Computed values

[DFT-r2SCAN] ClF₆K₃ [P2₁/c]: K 3p electron count per atom (filled states) = 6.0, occupied K 3p band centre relative to the VBM = -10.19 eV, Cl 3p electron count per atom (filled states) = 3.5, occupied Cl 3p band centre relative to the VBM = -5.45 eV, F 2p electron count per atom (filled states) = 5.6, occupied F 2p band centre relative to the VBM = -2.23 eV
[r2SCAN+rVV10] Cl₇PuTl₄ [C2/m]: hull distance = 82 meV atom⁻¹, crystal binding energy relative to isolated atoms = 3.45 eV atom⁻¹, density = 5.95 g/cm^3, formation energy per atom including spin-orbit coupling = -1.527 eV atom⁻¹
[DFT-r2SCAN] BaCu₄La [P6/mmm]: min. optical phonon freq. at Γ (imag. as negative) = 50.04 cm-1, phonon resistivity ρph perpendicular to c at T = 300 K = 27.89 μΩ·cm, c-axis electron-phonon resistivity at 300 K = 91.38 μΩ·cm, electron-phonon interaction constant lambda = 0.486, electron mean free path (EMFP) at 300 K = 4.718 nm
[DD-PBE0] Rb3TaSeTe3 [R3m]: calculated direct gap Eg,dir = 2.686 eV
[DFT-HSE06] L12 LaPd₃ [Pm3̄m], La 3d5/2 core level: binding energy EB (EF = 0) = 828.05 eV
[HSE06+BSE] calcium tetraborate (CaB₄O₇) [Cmcm]: binding energy of the lowest zero-momentum exciton = 1.056 eV, refractive index n at 589 nm with electron-hole interaction = 1.784
[r2SCAN+rVV10] amorphous aluminum yttrium silicon oxide (Y/(Al+Y+Si) = 0.3, Si/(Al+Y+Si) = 0.25) (remark: a learned potential made the glass): density = 3.63 g/cm^3
[DFT-HSE06] Ga₃N₄Tc [Pmn2₁]: calculated band gap Eg = 1.1 eV
[DFT-r2SCAN] Sr2TeF2 [I4/mmm]: 11 component of the elastic stiffness tensor in Voigt notation = 107 GPa, 12 component of the elastic stiffness tensor in Voigt notation = 18.1 GPa, 13 component of the elastic stiffness tensor in Voigt notation = 31.1 GPa, 33 component of the elastic stiffness tensor in Voigt notation = 81.8 GPa, 44 component of the elastic stiffness tensor in Voigt notation = 22.2 GPa, 66 component of the elastic stiffness tensor in Voigt notation = 22.2 GPa
[r2SCAN+U] FrMo₂O₆ [Fd3̄m]: magnetization = 0.084 T, spin polarization at EF = 100 %
[DFT-r2SCAN] Ca3Ag2Sn [P-3m1]: density = 4.84 g/cm^3, ΔE vs. competing phases = 38 meV atom⁻¹, crystal binding energy relative to isolated atoms = 3.03 eV atom⁻¹, density of states at the Fermi level = 0.30 per eV per atom
[DFT-r2SCAN] Ag₄GaZn [Pnma]: density of states at the Fermi level = 0.22 per eV per atom
[r2SCAN+rVV10 with HSE06 band edges] Al₃Cl₁₂Dy [P3₁12], aluminum-site titanium, 6c position, (x, y, z) = (0.03, 0.44, 0.27): number of unpaired electrons (q = +1) = 0.00, number of unpaired electrons (q = 0) = 1
[HSE06 with spin–orbit coupling] CuSbSe₃Sn [P2₁/m], n-type carriers: S (300 K, doping 1e+18 cm⁻³) = -525 μV/K, S (300 K, doping 1e+19 cm⁻³) = -333 μV/K, S (300 K, doping 1e+20 cm⁻³) = -168 μV/K, S (300 K, doping 1e+21 cm⁻³) = -46 μV/K
[DFT-r2SCAN] BiCa₂O₆Ta [P2₁/m]: electron effective mass m* = 0.79 mₑ
[DFT-r2SCAN] AsCoFe₂ [F4̄3m]: magnetization M = 1.5 Bohr magnetons per atom
[DFT-r2SCAN] CeFe₂Si₂ [I4/mmm]: nearest-neighbour Fe–Si distance = 2.42 Å, nearest-neighbour Ce–Si distance = 3.05 Å
[DFT-r2SCAN] CsNaPbO3 [Cmcm]: Cs-site Vzz = 15.6 ×10²¹ V/m², electric field gradient asymmetry η at the cesium nucleus = 0.09, unsigned quadrupole coupling constant (QCC) of Cs = 1.29 MHz, max. NQR freq. (Cs) = 0.277 MHz, Na-site Vzz = -0.37 ×10²¹ V/m², electric field gradient asymmetry η at the sodium nucleus = 0.21
[DFT-r2SCAN] BRh₃U [Pm3̄m]: CIELAB lightness L* = 75, color coordinate a* = 5, CIE b* = -3, colour coordinate C* (CIELAB) = 5
[HSE06+BSE] hafnium(IV) silicate (HfSiO₄) [I4₁/amd]: binding energy of the lowest zero-momentum exciton = 1.020 eV, lowest bright exciton energy = 6.610 eV, refractive index n at 589 nm with electron-hole interaction = 2.013
[HSE06 with spin–orbit coupling] Ag2BiScS4 [P2/m], electrons: maximum power factor divided by relaxation time at 300 K with a Seebeck coefficient magnitude of at least 100 μV/K = 10 ×10¹⁰ W/(m K² s)
[DFT-PBEsol] NiMo2Si2 [C2/m], +1% uniaxial strain along [001]: DOS within ~0.2 eV of EF = 0.532 states/eV per atom, E_strained − E_unstrained = 0.315 meV atom⁻¹, applied uniaxial stress (σ > 0 for tension) = 1.319 GPa
[DFT-r2SCAN] CaAgVO4 [Pnma]: gravimetric heat capacity at constant volume (298 K) = 0.521 kJ/(kg K)
[DFT-r2SCAN] PdNiSb [F-43m], (110) surface, 8.3 Å film: DOS within ~0.2 eV of EF = 0.725 states/eV per atom
[HISS] Cu₃Ga₂Pd₄, (101̄0) slab, film thickness ~7 Å, plane indexed on the ordered lattice: calculated band gap Eg = 0.0 eV
[DFT-r2SCAN] AgAs₄InSi₂ [I4̄]: E_f = -0.1 eV atom⁻¹
[DFT-PBEsol] ordered HgSe₀.₅Te₀.₅ [P3m1]: min. optical phonon freq. at Γ (imag. as negative) = 15.27 cm-1
[DFT-HSE06] AgNO₅Te [Pbcn], (110) surface, outermost layer Ag, subsurface 2 O, from the bulk band edges: surface electron affinity = 3.7 eV
[r2SCAN+U+rVV10] CuAu2F8 [P-1]: maximum local spin magnetic moment μ_spin within a sphere = 0.80 μ_B
[r2SCAN+rVV10 with HSE06 band edges] LiF(100) covered by TiN(100) (remark: this method failed a lab check: a barrier's change between two metals on one substrate): electron barrier height = 4.74 eV, hole barrier height = 7.11 eV
[DFT-r2SCAN] Hf₃N [R3̄m]: density = 13.25 g/cm^3, ΔE vs. competing phases = 79 meV atom⁻¹, crystal binding energy relative to isolated atoms = 6.94 eV atom⁻¹, density of states at the Fermi level = 0.83 per eV per atom
[DFT-r2SCAN] Ca2Ru3O8 [C2/m] (remark: without LO-TO splitting): ω_max(Γ) = 636 cm-1